Ga3MnRh2 (space group No. 123) / r²SCAN with spin–orbit coupling / orbital moment of Rh for a-axis magnetisation 0.004 μB
Ba2GaIn3Pt4 (space group No. 115) / DFT-r2SCAN / atomic volume 23.9 Å3/atom
La6Mg5Y (space group No. 65) / DFT-r2SCAN / La 5d electron count per atom (filled states) 2.7 / E_F-referenced center of mass of the occupied La 5d partial DOS -1.07 eV / La 4f electron count per atom (filled states) 0.1 / E_F-referenced center of mass of the occupied La 4f partial DOS -0.62 eV / Y 4d electron count per atom (filled states) 1.9 / E_F-referenced center of mass of the occupied Y 4d partial DOS -1.02 eV
amorphous Si0.57Ba0.25Al0.12B0.06O0.56N0.74 / r²SCAN+rVV10 (remark: a learned potential made the glass) / average Born effective charge of Al 2.61 e / average Born effective charge of B 1.75 e / average Born effective charge of Ba 2.69 e / average Born effective charge of N -2.28 e / average Born effective charge of O -1.99 e / average Born effective charge of Si 3.01 e
As2Cr3Fe3Si (space group No. 189) / DFT-r2SCAN / DOS at E_F 0.58 per eV per atom
AlFe4GaTa2 (space group No. 123) / DFT-PBEsol / bulk modulus B 242 GPa
Pt2Y3 (space group No. 164) / DFT-r2SCAN / volume-normalised absorption cross-section of a small spherical particle in water over 400–700 nm 26 μm²/μm³ / volume-normalised absorption cross-section of a small spherical particle in water over 700–1350 nm 6.8 μm²/μm³
Ca4N4Si (space group No. 14), point defect N_i / r²SCAN with HSE06 band edges (remark: further charges may be stable) / no. of unpaired e⁻ (charge +2) 1 / no. of unpaired e⁻ (charge +1) 2 / no. of unpaired e⁻ (charge 0) 1 / no. of unpaired e⁻ (charge -1) 0.00
Cl3FU (space group No. 12) / r²SCAN+rVV10 / computed bandgap 0.83 eV
C54 Ge2Ti, (001)-oriented surface, film thickness 4.4 Å / DFT-PBEsol / specific surface energy 1.58 J/m2
IrO4Rh (space group No. 65) / DFT-r2SCAN / Rh 4d electron count per atom (filled states) 7.1 / E_F-referenced center of mass of the occupied Rh 4d partial DOS -3.38 eV / Ir 5d electron count per atom (filled states) 6.6 / E_F-referenced center of mass of the occupied Ir 5d partial DOS -4.12 eV / O 2p electron count per atom (filled states) 4.8 / E_F-referenced center of mass of the occupied O 2p partial DOS -5.13 eV
Nd3Ni2Sn7 (space group Cmmm), (110) surface, no spin / DFT-r2SCAN / specific surface energy 0.79 J/m2